DFT results

Compound, Symmetry, System, Method, Remark, Result
C₂₂H₃₄Cu₂I₂O₄S₄, C2/m, -, r2SCAN+rVV10 shifted to the HSE06 gap, -, "n (λ = 589 nm, E at 6° to a) 1.80; nb(589 nm) 1.86; refractive index approximately perpendicular to (001) at a wavelength of 589 nm 1.92"
monoclinic gallium oxide, -, nitrogen-lithium pair (N_O–Liᵢ), PBE0, -, E_bind (energy cost of separating the pair) for N_O[+] + Liᵢ[+] → (N_O–Liᵢ)[2+] -0.18 eV; E_bind (energy cost of separating the pair) for N_O[0] + Liᵢ[+] → (N_O–Liᵢ)[+] 0.02 eV; E_bind (energy cost of separating the pair) for N_O[-] + Liᵢ[+] → (N_O–Liᵢ)[0] 0.56 eV
CaCuIn₃, Pnma, -, r2SCAN meta-GGA, -, DOS(EF) 0.31 per eV per atom
Kr (krypton), Fm3̄m, at a pressure of 6 GPa, DFT-LDA, -, volume 28 Å^3/atom
ZrAg₅O₃, P31m, -, DFT (PBEsol), without LO-TO splitting, highest-frequency Γ mode without LO–TO splitting 662 cm⁻¹
TiCoIrSn, F4̄3m, -, r2SCAN meta-GGA, -, calculated direct band gap 1.04 eV; calculated fundamental gap including spin–orbit effects 0.32 eV
SmAsS(1 0 0) surface, Pnma, terminated by S over Sm, r2SCAN meta-GGA, -, surface energy σ 0.6 J m-2
HfNiP, P6̄m2, biaxially strained by +2.4% in the (0001) plane, PET-OMAD-S (machine-learned potential), -, ΔE vs. the undeformed cell 17.68 meV per atom; mean in-plane stress σ∥ (positive = tensile) 8.151 GPa